Formula & Space group & Functional & Result \\
\hline
Mg3ZnSe4 & P-43m & DFT-PBEsol & volume of the unit cell 201.5 Å³; number of formula units Z 1; volume per atom 25.19 Å³ \\
NaNi$_{2}$In$_{2}$ intermetallic & C2/m & PET-OMat-S (machine-learned potential) & unit cell volume 203.4 Å³; number of formula units Z 2 \\
cesium bismuth copper fluoride Cs$_{2}$BiCu$_{3}$F$_{11}$ & Pm & r2SCAN+U & volume of the unit cell (34 atoms) 566.8 Å³; volume per atom 16.67 Å³ \\
calcium beryllium phosphide Ca$_{2}$BeP$_{2}$ & Ibam & LAK & volume of the conventional unit cell (Z = 4) 404.0 Å³; volume per atom 20.20 Å³ \\
α-Ti & - & GFN1-xTB (tight binding) & volume of the conventional unit cell (2 atoms) 36.59 Å³ \\
Hf$_{2}$In$_{4}$Ga intermetallic & P4/mbm & DFT-r2SCAN & unit-cell volume (Z = 2) 310.5 Å³ \\
YPt2NiGa4 & R-3m & SevenNet-l3i5 (machine-learned potential) & unit cell volume (hexagonal axes) 392.0 Å³; number of formula units Z 3 \\
hafnium molybdenum carbide HfMoC$_{2}$ & Pnma & DFT-r2SCAN & unit cell volume 184.3 Å³; number of formula units Z 4 \\
GaAl$_{3}$As$_{3}$P & R3m & PET-MAD-S 1.6+D3(BJ) (machine-learned potential) & conventional cell volume (hexagonal axes) 526.5 Å³; number of formula units Z 3 \\
iridium tin germanide IrSn$_{3}$Ge & C2/m & DFT-r2SCAN & volume of the unit cell 449.2 Å³; number of formula units Z 4; volume per atom 22.46 Å³ \\
yttrium scandium oxide YScO$_{3}$ & R3c & DFT (LDA) & unit-cell volume (hexagonal axes, Z = 6) 367.1 Å³ \\
SnZrBr6 & R-3 & AM05 & cell volume V (hexagonal axes, 24 atoms) 799.2 Å³; volume per atom 33.30 Å³ \\
ScCu$_{4}$Ga intermetallic & F-43m & DFT-r2SCAN & unit cell volume 325.7 Å³; number of atoms in the cell 24; volume per atom 13.57 Å³ \\
tin magnesium selenide SnMgSe$_{2}$ & P4mm & r2SCAN+rVV10 & volume of the conventional unit cell 110.1 Å³; number of atoms in the cell 4; volume per atom 27.52 Å³ \\
La3GeI3 & I4132 & r2SCAN+rVV10 & unit cell volume 2023 Å³; number of formula units Z 8 \\
CuAu-ordered AlGaAs$_{2}$ & - & MACE-MPA-0 (machine-learned potential) & unit cell volume (4 atoms) 94.22 Å³; volume per atom 23.56 Å³ \\